beta-NaGaO2, Na vacancy by r2SCAN with HSE06 band edges (remark: further charges may be stable) → luminescence band width at 300 K for capture of an electron by the defect with charge 0 0.63 eV
CdZn3SeTe3 in Amm2, (010) plane strained biaxially by +1%, remaining dimensions unchanged by DFT (r2SCAN) → lowest optical phonon frequency at Γ (imaginary shown as negative) 40.41 1/cm
MgPtIn in Pnma by r2SCAN+rVV10 → ρ 9.98 g cm⁻³, decomposition energy (negative if stable) 34 meV/atom, E_coh 4.16 eV per atom, D(EF) 0.31 per eV per atom
MgRhAgIn in F-43m by DFT (r2SCAN) → mean atoms-in-molecules (AIM) charge on Mg 1.60 e, mean atoms-in-molecules (AIM) charge on Rh -1.30 e, mean atoms-in-molecules (AIM) charge on Ag -0.63 e, mean atoms-in-molecules (AIM) charge on In 0.33 e
ZrRuSi in Pnma by DFT (r2SCAN) → bare conduction-electron plasma energy Ep 2.32 eV, lowest of the three principal unscreened plasma energies 2.15 eV, lowest-energy plasmon 20.19 eV, solar absorptance αs (opaque) 48 %, fraction of daylight transmitted by a 10-nm-thick film 21 %, bandwidth of hyperbolic dispersion 0.00 eV
Mg8Ni2In3 in Cmmm by DFT (r2SCAN) → bandwidth of hyperbolic dispersion 0.00 eV, average interband ε₂ between 800 and 2500 nm 49
SrVO3 in P21/m, at 600 K by r2SCAN+U → frequency at 50% cumulative lattice thermal conductivity for 100 nm grains 76 1/cm, frequency at 90% cumulative lattice thermal conductivity for 100 nm grains 512 1/cm
ZrMoCr4 in F-43m by DFT (r2SCAN) (remark: The state that began with all its spins parallel has lost its moments, and lies 2.7 meV per spin above this order in r2SCAN, which is far less than parallel spins do in the model. So its spins don't follow the model, and none of these values can be relied on) → Curie–Weiss temperature -752 K
BaMgSn3 in I-4m2 by DFT (r2SCAN) → mean atoms-in-molecules (AIM) charge on Ba 1.29 e, mean atoms-in-molecules (AIM) charge on Mg 1.45 e, mean atoms-in-molecules (AIM) charge on Sn -0.91 e
Ta3Mo(PO4)6 in R3 by r2SCAN+U → K/G 1.48, longitudinal sound velocity 5.38 km/s, speed of sound (transverse waves) 3.21 km/s, average sound velocity 3.55 km/s, Debye characteristic temperature 436 K, minimum phonon thermal conductivity 1.1 W/m-K
CaY2Pd3 in P4/mmm by DFT (r2SCAN) (remark: metallic, and in good metals electrons carry most of the heat) → K/G 2.44, longitudinal sound velocity 4.10 km/s, speed of sound (transverse waves) 2.11 km/s, average sound velocity 2.36 km/s, Debye characteristic temperature 253 K, minimum phonon thermal conductivity 0.60 W/m-K
Y2Rh6P in Fm-3m by DFT (r2SCAN) → nearest-neighbour Rh–P distance 2.23 Å, nearest-neighbour Y–Rh distance 2.96 Å
La3Ag2Zn(101) surface in P4/mmm, 10.6 Å thick film by DFT (LDA) (remark: doubtful) → average DOS within approximately ±0.2 eV of the Fermi level 1.189 states/eV per atom
LaRu2RhB2 in Cmmm by DFT (r2SCAN) → ε2^inter(0.5 eV) 24, ε2^inter(0.75 eV) 29, ε2^inter(1 eV) 34, ε2^inter(1.25 eV) 31, ε2^inter(1.5 eV) 22, ε2^inter(2 eV) 16
Ta2WVS8 in Imm2 by TM (remark: doubtful: it includes the strain energy of another functional's geometry) → E_form -1.03 eV per atom
PdSnS4 in C2/m by rVV10 → lowest optical phonon frequency at Γ (imaginary shown as negative) 101.9 1/cm
YbHg2 in P6/mmm by r2SCAN with the coupling to phonons → r2SCAN Sommerfeld coefficient 6.35 mJ/(mol K²)
Sr2YInS5 in Cmc21 by DFT (r2SCAN) → E_form -1.99 eV per atom
Dy3FeGaSe7 in P63 by DFT (r2SCAN) → average volume of dysprosium atoms by Bader partitioning 16.6 Å³, average volume of iron atoms by Bader partitioning 11.7 Å³, average volume of gallium atoms by Bader partitioning 13.2 Å³, average volume of selenium atoms by Bader partitioning 29.4 Å³
PrCdGa in P-62m by DFT (r2SCAN) → bulk modulus K 66 GPa
AgAl5Te8 in P-42m by r2SCAN+SOC (remark: The undoped crystal's own electrons and holes change the coefficient by 10 μV/K or more up to 10¹⁸ per cm³ at 900 K, and the second set's often at heavier doping and lower temperature too. Those values hang on the gap, and on giving electrons and holes the same relaxation time. r2SCAN usually makes a gap too narrow. HSE06 gives these bands a gap of 1.63 eV) → undoped Seebeck coefficient at 900 K -187 μV K⁻¹
Y2ZrO5 in Pnma, electrons in the conduction band by HSE06+SOC → 900 K Seebeck coefficient when doped to 1e+18 carriers per cubic centimeter -602 μV K⁻¹, 900 K Seebeck coefficient when doped to 1e+19 carriers per cubic centimeter -404 μV K⁻¹, 900 K Seebeck coefficient when doped to 1e+20 carriers per cubic centimeter -214 μV K⁻¹, 900 K Seebeck coefficient when doped to 1e+21 carriers per cubic centimeter -70 μV K⁻¹
SmOI in P4/nmm by r2SCAN+rVV10 shifted to the HSE06 gap (remark: 4f levels left out) → direct-transition absorption onset at α = 1 × 10⁴ cm⁻¹ 5.23 eV, calculated offset of the absorption onset above the band gap 0.62 eV, direct-transition absorption onset at α = 10 × 10⁴ cm⁻¹ 5.30 eV, direct-transition absorption coefficient α(589 nm) 0.00 per μm, ideal solar cell efficiency for a 0.5 μm thick absorber with direct absorption only 0.0 %
SnO in Pmn21, electrons by r2SCAN+SOC → 900 K Seebeck coefficient when doped to 1e+18 carriers per cubic centimeter -586 μV K⁻¹, 900 K Seebeck coefficient when doped to 1e+19 carriers per cubic centimeter -391 μV K⁻¹, 900 K Seebeck coefficient when doped to 1e+20 carriers per cubic centimeter -219 μV K⁻¹, 900 K Seebeck coefficient when doped to 1e+21 carriers per cubic centimeter -108 μV K⁻¹
MgHf4Zn in P4/mmm by DFT (r2SCAN) (remark: metallic, and in good metals electrons carry most of the heat) → K/G 2.01, longitudinal sound velocity 3.74 km/s, speed of sound (transverse waves) 2.04 km/s, average sound velocity 2.28 km/s, Debye characteristic temperature 246 K, minimum phonon thermal conductivity 0.57 W/m-K
Zn2BeO3 in Imm2 by DFT (r2SCAN) → largest linear electro-optic coefficient 2.82 pm/V, maximum electro-optic figure of merit n³r 20.5 pm/V, largest electro-optic n³r normalised to the permittivity along the field 2.17 pm/V
YHf2Sn in Cmcm by DFT (r2SCAN) → dNN(Hf–Hf) 3.04 Å, nearest-neighbour Hf–Sn distance 3.14 Å, nearest-neighbour Y–Sn distance 3.16 Å
BaN6 in P21/m by HISS → calculated Eg (direct) 5.644 eV
NaLi2Lu3Rh3Sb3 in Imm2 by PBEsol+DMFT → max. long-lived d moment (PM state) 0.000 μ_B, largest instantaneous d-electron local moment 1.132 μ_B
MgSnAsP in I212121, Mg antisite on the Sn site by r2SCAN+rVV10 with HSE06 band edges (remark: further charges may be stable) → transition level ε(-1/-2) measured from the VBM 0.74 eV, transition level ε(-1/-2) measured down from the CBM 0.98 eV
As2Se3 in C2/m by hybrid DFT (HSE06) → calculated Eg^dir 1.14 eV, calculated band gap with SOC 1.04 eV [experiment: As2Se3 (amorphous): optical gap 1.8 eV (bulk glass); As2Se3 (phase not stated): smallest direct gap 2.2 eV (single crystal, optical absorption and photoconduction)]
PuAuAs2 in P4/nmm by DFT (r2SCAN) → nearest-neighbour Au–As distance 2.78 Å, dNN(As–As) 2.88 Å, nearest-neighbour Pu–As distance 2.99 Å